Formula  Symmetry  Case  Theory  Remark  Result
Na<sub>2</sub>Ti<sub>3</sub>O<sub>7</sub>  P2<sub>1</sub>/m, no. 11  for T = 300 K  DFT-r2SCAN  -  lattice thermal conductivity 2.0 W/m-K; isotopically pure lattice thermal conductivity 2.0 W/m-K; lattice thermal conductivity including grain-boundary scattering (100 nm grains) 1.8 W/m-K; lattice component of thermal diffusivity 0.75 mm²/s; constant-volume heat capacity 2.64 MJ/(m³ K); anharmonic phonon line width in % of frequency (heat-capacity-weighted average) 6.8
Zn2InTaN4  Pmn21  at 300 K  DFT-r2SCAN  -  κ<sub>ph</sub> ∥ a 36 W/m-K; lattice thermal conductivity κ<sub>l</sub> in the b direction 28 W/m-K; c-axis phonon thermal conductivity k<sub>ph</sub> 33 W/m-K
omeiite (OsAs<sub>2</sub>)  -  for T = 300 K  DFT-r2SCAN  -  lattice thermal conductivity 29 W/m-K; isotopically pure lattice thermal conductivity 30 W/m-K; lattice thermal conductivity including grain-boundary scattering (100 nm grains) 16 W/m-K; lattice component of thermal diffusivity 13 mm²/s; constant-volume heat capacity 2.24 MJ/(m³ K); anharmonic phonon line width in % of frequency (heat-capacity-weighted average) 0.34
GdVO<sub>4</sub>  P4/nbm, no. 125  for T = 600 K  DFT-r2SCAN  -  κ<sub>ph</sub> ∥ a 3.4 W/m-K; lattice thermal conductivity κ<sub>l</sub> in the b direction 3.4 W/m-K; c-axis phonon thermal conductivity k<sub>ph</sub> 3.9 W/m-K
Cu<sub>2</sub>CdSiS<sub>4</sub>  I-42m, no. 121  for T = 600 K  DFT-r2SCAN  -  κ<sub>ph</sub> ∥ a 2.1 W/m-K; lattice thermal conductivity κ<sub>l</sub> in the b direction 2.1 W/m-K; c-axis phonon thermal conductivity k<sub>ph</sub> 1.6 W/m-K
Gd<sub>3</sub>BiO<sub>7</sub>  Cmcm, no. 63  for T = 300 K  DFT-r2SCAN  -  lattice thermal conductivity 2.2 W/m-K; isotopically pure lattice thermal conductivity 2.2 W/m-K; lattice thermal conductivity including grain-boundary scattering (100 nm grains) 1.7 W/m-K; lattice component of thermal diffusivity 0.93 mm²/s; constant-volume heat capacity 2.37 MJ/(m³ K); anharmonic phonon line width in % of frequency (heat-capacity-weighted average) 6.0
SrMgP<sub>2</sub>O<sub>7</sub>  P2<sub>1</sub>/c, no. 14  for T = 600 K  DFT-r2SCAN  -  lattice thermal conductivity 1.4 W/m-K; isotopically pure lattice thermal conductivity 1.4 W/m-K; lattice thermal conductivity including grain-boundary scattering (100 nm grains) 1.4 W/m-K; lattice component of thermal diffusivity 0.52 mm²/s; constant-volume heat capacity 2.80 MJ/(m³ K); anharmonic phonon line width in % of frequency (heat-capacity-weighted average) 4.4
SrNi2TeO6  R3  at 300 K  r2SCAN+U  -  lattice thermal conductivity 4.7 W/m-K; isotopically pure lattice thermal conductivity 4.7 W/m-K; lattice thermal conductivity including grain-boundary scattering (100 nm grains) 2.8 W/m-K; lattice component of thermal diffusivity 1.8 mm²/s; constant-volume heat capacity 2.68 MJ/(m³ K); anharmonic phonon line width in % of frequency (heat-capacity-weighted average) 2.3
CuFeAlO<sub>4</sub>  P2<sub>1</sub>, no. 4  for T = 600 K  r2SCAN+U  -  lattice thermal conductivity 3.8 W/m-K; isotopically pure lattice thermal conductivity 3.8 W/m-K; lattice thermal conductivity including grain-boundary scattering (100 nm grains) 2.9 W/m-K; lattice component of thermal diffusivity 0.99 mm²/s; constant-volume heat capacity 3.84 MJ/(m³ K); anharmonic phonon line width in % of frequency (heat-capacity-weighted average) 4.9
CuTi<sub>2</sub>O<sub>5</sub>  C2/c, no. 15  for T = 300 K  DFT-r2SCAN  -  lattice thermal conductivity 5.4 W/m-K; isotopically pure lattice thermal conductivity 5.5 W/m-K; lattice thermal conductivity including grain-boundary scattering (100 nm grains) 4.3 W/m-K; lattice component of thermal diffusivity 1.8 mm²/s; constant-volume heat capacity 2.98 MJ/(m³ K); anharmonic phonon line width in % of frequency (heat-capacity-weighted average) 3.0
LaCrSbO6  Cc  at 300 K  r2SCAN+U  -  lattice thermal conductivity 4.5 W/m-K; isotopically pure lattice thermal conductivity 4.5 W/m-K; lattice thermal conductivity including grain-boundary scattering (100 nm grains) 3.3 W/m-K; lattice component of thermal diffusivity 1.9 mm²/s; constant-volume heat capacity 2.33 MJ/(m³ K); anharmonic phonon line width in % of frequency (heat-capacity-weighted average) 1.8
CaMgCoF<sub>6</sub>  P-31c, no. 163  for T = 300 K  r2SCAN+U  -  κ<sub>ph</sub> ∥ a 6.8 W/m-K; lattice thermal conductivity κ<sub>l</sub> in the b direction 6.8 W/m-K; c-axis phonon thermal conductivity k<sub>ph</sub> 4.8 W/m-K
LaCr<sub>3</sub>(BO<sub>3</sub>)<sub>4</sub>  R32, no. 155  for T = 600 K  r2SCAN+U  -  lattice thermal conductivity 4.1 W/m-K; isotopically pure lattice thermal conductivity 4.1 W/m-K; lattice thermal conductivity including grain-boundary scattering (100 nm grains) 3.5 W/m-K; lattice component of thermal diffusivity 1.2 mm²/s; constant-volume heat capacity 3.48 MJ/(m³ K); anharmonic phonon line width in % of frequency (heat-capacity-weighted average) 2.3
K<sub>4</sub>ZnP<sub>2</sub>  R-3m, no. 166  for T = 300 K  r2SCAN+rVV10  -  lattice thermal conductivity 1.6 W/m-K; isotopically pure lattice thermal conductivity 1.6 W/m-K; lattice thermal conductivity including grain-boundary scattering (100 nm grains) 1.2 W/m-K; lattice component of thermal diffusivity 1.3 mm²/s; constant-volume heat capacity 1.18 MJ/(m³ K); anharmonic phonon line width in % of frequency (heat-capacity-weighted average) 4.3
Ca6P3N  R-3  at 600 K  r2SCAN+rVV10  -  lattice thermal conductivity 2.0 W/m-K; isotopically pure lattice thermal conductivity 2.0 W/m-K; lattice thermal conductivity including grain-boundary scattering (100 nm grains) 1.7 W/m-K; lattice component of thermal diffusivity 1.3 mm²/s; constant-volume heat capacity 1.56 MJ/(m³ K); anharmonic phonon line width in % of frequency (heat-capacity-weighted average) 4.3
Cu2MgSn3S8  R-3m  at 300 K  DFT-r2SCAN  -  κ<sub>ph</sub> ∥ a 2.0 W/m-K; lattice thermal conductivity κ<sub>l</sub> in the b direction 2.0 W/m-K; c-axis phonon thermal conductivity k<sub>ph</sub> 1.7 W/m-K
Rb<sub>2</sub>MoS<sub>4</sub>  Pnma, no. 62  for T = 300 K  r2SCAN+rVV10  -  κ<sub>ph</sub> ∥ a 0.44 W/m-K; lattice thermal conductivity κ<sub>l</sub> in the b direction 0.54 W/m-K; c-axis phonon thermal conductivity k<sub>ph</sub> 0.36 W/m-K
Ca<sub>3</sub>NbN<sub>3</sub>  Cmcm, no. 63  for T = 600 K  DFT-r2SCAN  -  lattice thermal conductivity 3.2 W/m-K; isotopically pure lattice thermal conductivity 3.2 W/m-K; lattice thermal conductivity including grain-boundary scattering (100 nm grains) 2.5 W/m-K; lattice component of thermal diffusivity 1.4 mm²/s; constant-volume heat capacity 2.30 MJ/(m³ K); anharmonic phonon line width in % of frequency (heat-capacity-weighted average) 4.5
Ba6AsP3  R3  at 600 K  r2SCAN+rVV10  -  lattice thermal conductivity 0.64 W/m-K; isotopically pure lattice thermal conductivity 0.64 W/m-K; lattice thermal conductivity including grain-boundary scattering (100 nm grains) 0.54 W/m-K; lattice component of thermal diffusivity 0.64 mm²/s; constant-volume heat capacity 0.99 MJ/(m³ K); anharmonic phonon line width in % of frequency (heat-capacity-weighted average) 6.6
CdBe<sub>2</sub>Se<sub>3</sub>  Fdd2, no. 43  for T = 600 K  DFT-r2SCAN  -  lattice thermal conductivity 3.0 W/m-K; isotopically pure lattice thermal conductivity 3.1 W/m-K; lattice thermal conductivity including grain-boundary scattering (100 nm grains) 1.7 W/m-K; lattice component of thermal diffusivity 1.6 mm²/s; constant-volume heat capacity 1.94 MJ/(m³ K); anharmonic phonon line width in % of frequency (heat-capacity-weighted average) 2.3
Si<sub>2</sub>Te<sub>3</sub>  P-31m, no. 162  for T = 600 K  r2SCAN+rVV10  -  lattice thermal conductivity 1.7 W/m-K; isotopically pure lattice thermal conductivity 1.7 W/m-K; lattice thermal conductivity including grain-boundary scattering (100 nm grains) 1.4 W/m-K; lattice component of thermal diffusivity 1.2 mm²/s; constant-volume heat capacity 1.44 MJ/(m³ K); anharmonic phonon line width in % of frequency (heat-capacity-weighted average) 6.9
Cs<sub>2</sub>S  Pnma, no. 62  for T = 300 K  r2SCAN+rVV10  -  κ<sub>ph</sub> ∥ a 0.45 W/m-K; lattice thermal conductivity κ<sub>l</sub> in the b direction 0.54 W/m-K; c-axis phonon thermal conductivity k<sub>ph</sub> 0.56 W/m-K
Sc2C  P-3m1  at 600 K  DFT-r2SCAN  metallic, and in good metals electrons carry most of the heat; the lattice part leaves out scattering by electrons, so may be too high  κ<sub>ph</sub> ∥ a 16 W/m-K; lattice thermal conductivity κ<sub>l</sub> in the b direction 16 W/m-K; c-axis phonon thermal conductivity k<sub>ph</sub> 5.6 W/m-K
ZnNi2F6  P42/mnm  at 300 K  r2SCAN+U  -  lattice thermal conductivity 11 W/m-K; isotopically pure lattice thermal conductivity 11 W/m-K; lattice thermal conductivity including grain-boundary scattering (100 nm grains) 7.9 W/m-K; lattice component of thermal diffusivity 3.5 mm²/s; constant-volume heat capacity 3.11 MJ/(m³ K); anharmonic phonon line width in % of frequency (heat-capacity-weighted average) 1.8
Ba<sub>2</sub>PrRuO<sub>6</sub>  C2/m, no. 12  for T = 300 K  DFT-r2SCAN  -  κ<sub>ph</sub> ∥ a 1.9 W/m-K; lattice thermal conductivity κ<sub>l</sub> in the b direction 1.8 W/m-K; c-axis phonon thermal conductivity k<sub>ph</sub> 2.0 W/m-K
NbS<sub>2</sub>F<sub>2</sub>  P-1, no. 2  for T = 600 K  r2SCAN+rVV10  -  κ<sub>ph</sub> ∥ a 6.8 W/m-K; lattice thermal conductivity κ<sub>l</sub> in the b direction 10 W/m-K; c-axis phonon thermal conductivity k<sub>ph</sub> 2.6 W/m-K
Y<sub>2</sub>CSe  R-3m, no. 166  for T = 600 K  DFT-r2SCAN  -  κ<sub>ph</sub> ∥ a 4.4 W/m-K; lattice thermal conductivity κ<sub>l</sub> in the b direction 4.4 W/m-K; c-axis phonon thermal conductivity k<sub>ph</sub> 4.5 W/m-K
CaCrF<sub>4</sub>  I4/mcm, no. 140  for T = 300 K  r2SCAN+U  -  κ<sub>ph</sub> ∥ a 4.6 W/m-K; lattice thermal conductivity κ<sub>l</sub> in the b direction 4.6 W/m-K; c-axis phonon thermal conductivity k<sub>ph</sub> 5.4 W/m-K
MnAl<sub>2</sub>Se<sub>3</sub>S  P1, no. 1  for T = 300 K  DFT-r2SCAN  -  lattice thermal conductivity 7.6 W/m-K; isotopically pure lattice thermal conductivity 7.7 W/m-K; lattice thermal conductivity including grain-boundary scattering (100 nm grains) 3.7 W/m-K; lattice component of thermal diffusivity 4.9 mm²/s; constant-volume heat capacity 1.53 MJ/(m³ K); anharmonic phonon line width in % of frequency (heat-capacity-weighted average) 0.98
AgBiW<sub>2</sub>O<sub>8</sub>  I-4, no. 82  for T = 300 K  DFT-r2SCAN  -  lattice thermal conductivity 1.1 W/m-K; isotopically pure lattice thermal conductivity 1.1 W/m-K; lattice thermal conductivity including grain-boundary scattering (100 nm grains) 1.0 W/m-K; lattice component of thermal diffusivity 0.45 mm²/s; constant-volume heat capacity 2.40 MJ/(m³ K); anharmonic phonon line width in % of frequency (heat-capacity-weighted average) 7.4
α-PrB<sub>3</sub>O<sub>6</sub>  -  for T = 600 K  DFT-r2SCAN  -  κ<sub>ph</sub> ∥ a 4.6 W/m-K; lattice thermal conductivity κ<sub>l</sub> in the b direction 2.1 W/m-K; c-axis phonon thermal conductivity k<sub>ph</sub> 2.1 W/m-K
Zn<sub>3</sub>BeTe<sub>4</sub>  I-42m, no. 121  for T = 600 K  r2SCAN+rVV10  -  κ<sub>ph</sub> ∥ a 7.3 W/m-K; lattice thermal conductivity κ<sub>l</sub> in the b direction 7.3 W/m-K; c-axis phonon thermal conductivity k<sub>ph</sub> 6.6 W/m-K